Calculated properties

We ran G₀W₀@r2SCAN (with r2SCAN's spin-orbit coupling added) on BaGe$_{2}$Te$_{5}$ (I-42m, #121) and found that its computed spin-orbit-corrected G0W0 minimum direct gap is 1.84 eV and its smallest vertical gap minus band gap by single-shot GW including spin-orbit effects is 0.13 eV.
When Na$_{4}$ZnP$_{2}$ (R-3m, #166) is calculated with G₀W₀@r2SCAN (with r2SCAN's spin-orbit coupling added), the computed spin-orbit-corrected G0W0 minimum direct gap is 2.34 eV and the smallest vertical gap minus band gap by single-shot GW including spin-orbit effects is 0.15 eV.